Calculated properties

compound, space group, theory, result
cubic intermetallic TaRhCu4, "F-43m, No. 216", r2SCAN, E above hull 26 meV atom⁻¹; cohesive energy 4.98 eV/atom; DOS at the Fermi level 0.20 per eV per atom; bare Sommerfeld coefficient 2.82 mJ/(mol K²); volumetric mass density 11.85 g/cm3; heat of formation with spin-orbit effects included -0.153 eV/atom
monoclinic intermetallic Ba3RhCu, "P2_1/m, No. 11", r2SCAN, E above hull 69 meV atom⁻¹; cohesive energy 3.20 eV/atom; DOS at the Fermi level 0.40 per eV per atom; bare Sommerfeld coefficient 4.75 mJ/(mol K²); volumetric mass density 5.20 g/cm3
orthorhombic intermetallic CrMnFe14, "Cmmm, No. 65", r2SCAN, E above hull 40 meV atom⁻¹; cohesive energy 4.46 eV/atom; DOS at the Fermi level 0.68 per eV per atom; bare Sommerfeld coefficient 25.4 mJ/(mol K²); volumetric mass density 7.75 g/cm3
Hf2InN, R-3m, r2SCAN, E above hull 43 meV atom⁻¹; cohesive energy 6.07 eV/atom; DOS at the Fermi level 0.35 per eV per atom; bare Sommerfeld coefficient 3.28 mJ/(mol K²); volumetric mass density 12.04 g/cm3; heat of formation with spin-orbit effects included -1.097 eV/atom
tetragonal SrNiRuSi2 (strontium nickel ruthenium silicide), "I-4m2, No. 119", r2SCAN, E above hull 19 meV atom⁻¹; cohesive energy 5.07 eV/atom; DOS at the Fermi level 0.31 per eV per atom; bare Sommerfeld coefficient 3.65 mJ/(mol K²); volumetric mass density 5.76 g/cm3
rhombohedral intermetallic LaYAl6, "R3m, No. 160", r2SCAN, E above hull 45 meV atom⁻¹; cohesive energy 4.13 eV/atom; DOS at the Fermi level 0.33 per eV per atom; bare Sommerfeld coefficient 6.16 mJ/(mol K²); volumetric mass density 3.89 g/cm3
hexagonal intermetallic Pr5NiPb3, "P6_3/mcm, No. 193", r2SCAN, E above hull 38 meV atom⁻¹; DOS at the Fermi level 0.78 per eV per atom; bare Sommerfeld coefficient 16.47 mJ/(mol K²); volumetric mass density 8.31 g/cm3; total mag. moment w/o 4f contribution 0.70 μB per formula unit; heat of formation with spin-orbit effects included -0.646 eV/atom
Sr3GaTi2O9, P-3m1, r2SCAN, E above hull 42 meV atom⁻¹; cohesive energy 5.92 eV/atom; DOS at the Fermi level 0.29 per eV per atom; bare Sommerfeld coefficient 10.2 mJ/(mol K²); volumetric mass density 5.31 g/cm3